Calculated properties

With r2SCAN meta-GGA, we obtain for LaIn4AgS8 [R3m] a cell volume V (hexagonal axes) of 1025 Å³ and a number of formula units Z of 3.
With r2SCAN meta-GGA, we obtain for SrMn2Ge [C2/m] a unit-cell volume (Z = 24) of 2107 Å³.
Calculations on Li2RhGe [F-43m, No. 216] with DFT (PBE) yield a conventional cell volume of 212.0 Å³ and a number of atoms in the cell of 16.
With DFT (PBE), we obtain for YNbO4 [P-4m2, No. 115] a unit-cell volume (6 atoms) of 70.15 Å³ and a volume per atom of 11.69 Å³.
Calculations on Te3Se [Im-3m] with r2SCAN meta-GGA yield a unit-cell volume (Z = 2) of 237.1 Å³.
With r²SCAN+U, we obtain for Sr3Co2O5Cl2 [Imm2] a unit cell volume (24 atoms) of 367.4 Å³.
With MACE-MPA-0 (machine-learned potential), we obtain for WGeSi [Fdd2, No. 43] a unit cell volume of 340.7 Å³ and a number of atoms in the cell of 24.
With r2SCAN meta-GGA, we obtain for LiTa2N3 [P6_3/mcm, No. 193] a cell volume (Z = 4) of 241.9 Å³ and a volume per atom of 10.08 Å³.
Calculations on Bi2S3 [P21/m] with MACE-MPA-0 (machine-learned potential) yield a unit cell volume of 301.9 Å³ and a number of formula units Z of 2.
With r2SCAN meta-GGA, we obtain for SrPtPb [P-6m2, No. 187] a unit cell volume of 81.82 Å³ and a number of formula units Z of 1.
Calculations on Fe3RhCo2 [Pmma, No. 51] with DFT (PBE) yield a unit-cell volume (12 atoms) of 146.6 Å³.
With DFT-LDA, we obtain for orthorhombic PtSi [Pnma, No. 62] a unit cell volume of 116.9 Å³ and a number of formula units Z of 4.
Calculations on La4Ga6O15 [Ima2, No. 46] with r²SCAN+rVV10 yield a unit-cell volume of 1343 Å³, a number of atoms in the cell of 100 and a volume per atom of 13.43 Å³.
With SevenNet-0 (machine-learned potential), we obtain for KPdF3 [Pm-3m, No. 221] a unit cell volume (5 atoms) of 80.22 Å³.
Calculations on ScSbO3 [R-3, No. 148] with r2SCAN meta-GGA yield a conventional cell volume (hexagonal axes, Z = 6) of 511.8 Å³.
Calculations on NbNS4 [P-1, No. 2] with r²SCAN+rVV10 yield a volume of the unit cell (Z = 2) of 267.5 Å³.